DFT results

Ac4AsTe3 in Cmmm | r2SCAN+rVV10 | unit cell volume (16 atoms) 578.2 Å³
Ru2Al3 in P-3m1 | SCAN | unit cell volume (Z = 1) 75.37 Å³
Nb2CP MAX phase | DFT (PBEsol) | unit cell volume 106.6 Å³ | number of atoms in the cell 8
In2GaAlP4 in P-4m2, No. 115 | r2SCAN meta-GGA | unit cell volume (8 atoms) 183.1 Å³ | volume per atom 22.89 Å³